First-principles data

Task: estimate the LDA (VWN) result for γ-MoC (P-6m2).
Answer: basal-plane resistivity scaling figure of merit (ρ0λ) 15.05 10⁻¹⁶ Ω m² and c-axis resistivity scaling figure of merit (ρ0λ) 18.36 10⁻¹⁶ Ω m²

Q: What does r2SCAN give for CsS2 (I4/mmm)?
A: The basal-plane resistivity scaling figure of merit (ρ0λ) is 37.09 10⁻¹⁶ Ω m² and the c-axis resistivity scaling figure of merit (ρ0λ) is 10.89 10⁻¹⁶ Ω m².

Q: What does revPBE+D3(BJ) give for hcp lithium (+1.5% uniaxial strain along [0001])?
A: The basal-plane resistivity scaling figure of merit (ρ0λ) is 8.501 10⁻¹⁶ Ω m² and the c-axis resistivity scaling figure of merit (ρ0λ) is 9.582 10⁻¹⁶ Ω m².

Q: What does PBEsol give for ε-hafnium dihydride (-0.8% biaxial strain in the (001) plane)?
A: The basal-plane resistivity scaling figure of merit (ρ0λ) is 19.04 10⁻¹⁶ Ω m², the c-axis resistivity scaling figure of merit (ρ0λ) is 17.53 10⁻¹⁶ Ω m², the E_strain is 0.741 meV/atom and the mean biaxial stress (tension positive) is -1.620 GPa.

Q: What does PBEsol give for Sc2GaC2 (I4/mmm)?
A: The basal-plane resistivity scaling figure of merit (ρ0λ) is 13.36 10⁻¹⁶ Ω m², the c-axis resistivity scaling figure of merit (ρ0λ) is 14.98 10⁻¹⁶ Ω m², the Hill-averaged Poisson ratio is 0.218, the longitudinal wave velocity of the polycrystalline aggregate is 7.508 km s⁻¹, the shear sound speed (polycrystalline) is 4.509 km s⁻¹ and the Debye temperature (elastic) is 625.2 K.

Q: What does LDA give for AlB2-type MgB2 (P6/mmm) (at 20 GPa)?
A: The basal-plane resistivity scaling figure of merit (ρ0λ) is 7.773 10⁻¹⁶ Ω m² and the c-axis resistivity scaling figure of merit (ρ0λ) is 8.671 10⁻¹⁶ Ω m².

Task: estimate the r2SCAN result for TaSiB2 (R-3m) (on the lattice of TaSiC2).
Answer: basal-plane resistivity scaling figure of merit (ρ0λ) 5.976 10⁻¹⁶ Ω m² and c-axis resistivity scaling figure of merit (ρ0λ) 6.451 10⁻¹⁶ Ω m²

Task: estimate the PBE+rVV10L result for B2 TiRu (Pm-3m) (+1% biaxial strain in the (001) plane, other dimensions held).
Answer: basal-plane resistivity scaling figure of merit (ρ0λ) 15.68 10⁻¹⁶ Ω m², c-axis resistivity scaling figure of merit (ρ0λ) 15.64 10⁻¹⁶ Ω m², E_strain 4.618 meV/atom and mean biaxial stress (tension positive) 5.129 GPa

Q: What does r2SCAN give for tetragonal diplatinum silicide (at 8 GPa)?
A: The basal-plane resistivity scaling figure of merit (ρ0λ) is 17.07 10⁻¹⁶ Ω m² and the c-axis resistivity scaling figure of merit (ρ0λ) is 6.097 10⁻¹⁶ Ω m².

Q: What does r2SCAN give for Ti2Li (I4/mmm)?
A: The basal-plane resistivity scaling figure of merit (ρ0λ) is 18.62 10⁻¹⁶ Ω m² and the c-axis resistivity scaling figure of merit (ρ0λ) is 13.73 10⁻¹⁶ Ω m².

Task: estimate the r2SCAN result for Lu (P63/mmc).
Answer: basal-plane resistivity scaling figure of merit (ρ0λ) 15.39 10⁻¹⁶ Ω m² and c-axis resistivity scaling figure of merit (ρ0λ) 6.018 10⁻¹⁶ Ω m²

Task: estimate the r2SCAN result for HfTiN2 (R3m).
Answer: basal-plane resistivity scaling figure of merit (ρ0λ) 12.99 10⁻¹⁶ Ω m² and c-axis resistivity scaling figure of merit (ρ0λ) 13.66 10⁻¹⁶ Ω m²

Task: estimate the PBEsol result for rock-salt NbC (Fm-3m) (+3% biaxial strain in the (001) plane).
Answer: basal-plane resistivity scaling figure of merit (ρ0λ) 7.384 10⁻¹⁶ Ω m², c-axis resistivity scaling figure of merit (ρ0λ) 7.048 10⁻¹⁶ Ω m², E_strain 44.84 meV/atom and mean biaxial stress (tension positive) 20.05 GPa

Q: What does WC give for gamma-titanium aluminide?
A: The basal-plane resistivity scaling figure of merit (ρ0λ) is 8.046 10⁻¹⁶ Ω m² and the c-axis resistivity scaling figure of merit (ρ0λ) is 10.19 10⁻¹⁶ Ω m².

Task: estimate the r2SCAN result for Ag (Fm-3m) (-1.5% biaxial strain in the (001) plane).
Answer: basal-plane resistivity scaling figure of merit (ρ0λ) 8.453 10⁻¹⁶ Ω m², c-axis resistivity scaling figure of merit (ρ0λ) 8.367 10⁻¹⁶ Ω m², E_strain 1.871 meV/atom and mean biaxial stress (tension positive) -1.444 GPa

Task: estimate the r2SCAN result for B2 YZn (Pm-3m) (-3% uniaxial strain along [001]).
Answer: basal-plane resistivity scaling figure of merit (ρ0λ) 11.24 10⁻¹⁶ Ω m², c-axis resistivity scaling figure of merit (ρ0λ) 11.94 10⁻¹⁶ Ω m², E_strain 3.981 meV/atom and axial stress under uniaxial loading (tensile positive) -1.909 GPa

Task: estimate the PBEsol result for AlB2-type scandium diboride (at 3 GPa).
Answer: basal-plane resistivity scaling figure of merit (ρ0λ) 9.027 10⁻¹⁶ Ω m² and c-axis resistivity scaling figure of merit (ρ0λ) 10.89 10⁻¹⁶ Ω m²

Q: What does PBEsol give for B1 tantalum carbide (+1% biaxial strain in the (001) plane)?
A: The basal-plane resistivity scaling figure of merit (ρ0λ) is 6.981 10⁻¹⁶ Ω m², the c-axis resistivity scaling figure of merit (ρ0λ) is 7.023 10⁻¹⁶ Ω m², the E_strain is 5.968 meV/atom and the mean biaxial stress (tension positive) is 8.486 GPa.

Task: estimate the PBE result for ε-zirconium dihydride.
Answer: basal-plane resistivity scaling figure of merit (ρ0λ) 20.02 10⁻¹⁶ Ω m² and c-axis resistivity scaling figure of merit (ρ0λ) 18.23 10⁻¹⁶ Ω m²

Q: What does r2SCAN give for InGaP2 (R-3m)?
A: The basal-plane resistivity scaling figure of merit (ρ0λ) is 9.340 10⁻¹⁶ Ω m² and the c-axis resistivity scaling figure of merit (ρ0λ) is 9.569 10⁻¹⁶ Ω m².

Q: What does PBE give for fluorite-type vanadium dihydride (-1.5% biaxial strain in the (001) plane)?
A: The basal-plane resistivity scaling figure of merit (ρ0λ) is 7.482 10⁻¹⁶ Ω m², the c-axis resistivity scaling figure of merit (ρ0λ) is 6.582 10⁻¹⁶ Ω m², the E_strain is 3.051 meV/atom and the mean biaxial stress (tension positive) is -4.974 GPa.

Task: estimate the revPBE result for WMoC (P3m1).
Answer: basal-plane resistivity scaling figure of merit (ρ0λ) 9.084 10⁻¹⁶ Ω m² and c-axis resistivity scaling figure of merit (ρ0λ) 6.447 10⁻¹⁶ Ω m²

Task: estimate the PBEsol result for TaWN (P3m1) (on the lattice of TaWC).
Answer: basal-plane resistivity scaling figure of merit (ρ0λ) 7.001 10⁻¹⁶ Ω m² and c-axis resistivity scaling figure of merit (ρ0λ) 5.473 10⁻¹⁶ Ω m²

Task: estimate the r2SCAN result for AlB2-type yttrium diboride.
Answer: basal-plane resistivity scaling figure of merit (ρ0λ) 11.19 10⁻¹⁶ Ω m² and c-axis resistivity scaling figure of merit (ρ0λ) 15.05 10⁻¹⁶ Ω m²

Q: What does PBEsol give for Pd2CuIn (P-6m2)?
A: The basal-plane resistivity scaling figure of merit (ρ0λ) is 10.54 10⁻¹⁶ Ω m² and the c-axis resistivity scaling figure of merit (ρ0λ) is 12.44 10⁻¹⁶ Ω m².

Q: What does r2SCAN give for ZrC2 (P6/mmm) (on the lattice of ZrB2)?
A: The basal-plane resistivity scaling figure of merit (ρ0λ) is 6.712 10⁻¹⁶ Ω m² and the c-axis resistivity scaling figure of merit (ρ0λ) is 8.779 10⁻¹⁶ Ω m².

Q: What does PBEsol give for MoAg (P4/nmm) (on the lattice of ZrAg)?
A: The basal-plane resistivity scaling figure of merit (ρ0λ) is 9.327 10⁻¹⁶ Ω m² and the c-axis resistivity scaling figure of merit (ρ0λ) is 11.52 10⁻¹⁶ Ω m².

Q: What does optB86b-vdW give for hcp hafnium (P63/mmc)?
A: The basal-plane resistivity scaling figure of merit (ρ0λ) is 15.15 10⁻¹⁶ Ω m² and the c-axis resistivity scaling figure of merit (ρ0λ) is 11.41 10⁻¹⁶ Ω m².

Q: What does PBEsol give for W2Ta (I4/mmm) (on the lattice of W2Mo)?
A: The basal-plane resistivity scaling figure of merit (ρ0λ) is 8.777 10⁻¹⁶ Ω m² and the c-axis resistivity scaling figure of merit (ρ0λ) is 9.844 10⁻¹⁶ Ω m².

Q: What does r2SCAN give for Ti2CN (R3m) (on the lattice of Hf2CN)?
A: The basal-plane resistivity scaling figure of merit (ρ0λ) is 14.79 10⁻¹⁶ Ω m² and the c-axis resistivity scaling figure of merit (ρ0λ) is 14.38 10⁻¹⁶ Ω m².

Task: estimate the PW91 result for bcc molybdenum (+1.6% biaxial strain in the (001) plane, other dimensions held).
Answer: basal-plane resistivity scaling figure of merit (ρ0λ) 6.316 10⁻¹⁶ Ω m², c-axis resistivity scaling figure of merit (ρ0λ) 6.250 10⁻¹⁶ Ω m², E_strain 14.52 meV/atom and mean biaxial stress (tension positive) 9.134 GPa

Task: estimate the PBEsol result for 3R-CaSi2 (R-3m).
Answer: basal-plane resistivity scaling figure of merit (ρ0λ) 39.14 10⁻¹⁶ Ω m² and c-axis resistivity scaling figure of merit (ρ0λ) 35.68 10⁻¹⁶ Ω m²